Q: What does r2SCAN give for NbMoPt14 intermetallic (P4/mmm)?
A: The calculated band gap is 0.00 eV.

Q: What does r²SCAN+U+rVV10 shifted to the HSE06 gap give for cobalt manganese oxide (CoMnO4) (P2/m)?
A: The refractive index at long wavelengths is 2.65, the electronic permittivity is 7.01, the refractive index at 589 nm is 2.89, the birefringence at long wavelengths is 0.581, the birefringence at 589 nm is 0.690 and the onset of direct absorption at 1 per μm is 2.71 eV.

Q: What does r²SCAN+rVV10 give for stillwellite-type NdSiBO5 (P31) (remark: 4f moments left out)?
A: The net magnetic moment is 0.00 μB per atom.

Q: What does r²SCAN+rVV10 with HSE06 band edges give for tetragonal CuInS2(110) covered by half-Heusler ThNiSn(110)?
A: The valence offset (film less substrate) is 1.08 eV and the conduction offset (film less substrate) is 0.126 eV.

Q: What does r2SCAN give for lanthanum iridium gallium germanide (LaIr2GaGe) (P4/nmm)?
A: The states at Fermi level with spin-orbit coupling is 0.57 per eV per atom.

Task: estimate the r2SCAN result for Pt2ScO6 (P-31m).
Answer: sizes of spin moments (with spin-orbit coupling, Pt) 0.11 μB and net spin moment (with spin-orbit coupling) 0.73 μB per formula unit

Task: estimate the r²SCAN with HSE06's shift result for amorphous Zn50Sn29Ga21 oxide (remark: a learned potential made the glass).
Answer: refractive index at 633 nm 2.016

Q: What does r²SCAN+rVV10 give for C5H4MgN2O5 (P21)?
A: The formation energy is -0.95 eV per atom.

Q: What does r²SCAN+rVV10 with HSE06 band edges give for a native S interstitial in cadmium(II) sulfide (CdS) (P63mc) (under the most favorable growth conditions for the defect)?
A: The formation energy with Fermi level at valence band top (charge +2) is 0.65 eV, the formation energy with Fermi level at valence band top (charge +1) is 0.91 eV, the formation energy with Fermi level at valence band top (charge 0) is 1.52 eV and the formation energy with Fermi level at valence band top (charge -2) is 5.97 eV.

Task: estimate the r²SCAN+rVV10 shifted to the HSE06 gap result for C16H10I2O2 (C2/c).
Answer: refractive index at long wavelengths 1.89, electronic permittivity 3.55, refractive index at 589 nm 1.96, birefringence at long wavelengths 0.098, birefringence at 589 nm 0.120 and Abbe number 16

Task: estimate the r²SCAN shifted to the HSE06 gap + SOC result for Bi3ScO6 (P21/c).
Answer: refractive index at long wavelengths 2.51, electronic permittivity 6.28, refractive index at 589 nm 2.66, birefringence at long wavelengths 0.043, birefringence at 589 nm 0.043 and Abbe number 12

Task: estimate the r²SCAN+rVV10 with HSE06 band edges result for cubic ScAuSn(100) covered by cubic GaN(100), lattice match 2.
Answer: valence offset (film less substrate) -2.70 eV and conduction offset (film less substrate) 0.147 eV

Q: What does r2SCAN give for Zr2GeSb (R-3m)?
A: The states at Fermi level with spin-orbit coupling is 0.51 per eV per atom.

Task: estimate the r2SCAN result for FeB-type titanium monoboride (for T = 300 K).
Answer: cubic forces at classical thermal displacements percent of harmonic 12, four phonon percent of heat carrying phonons scattering 1 and tunnelling percent of conductivity 0.00

Q: What does r2SCAN give for Ba5Sn2 intermetallic (C2/c)?
A: The density is 4.60 g/cm³.

Task: estimate the r2SCAN result for francium lithium neodymium oxide (FrLiNd2O4) (Cmcm).
Answer: formation energy -2.85 eV per atom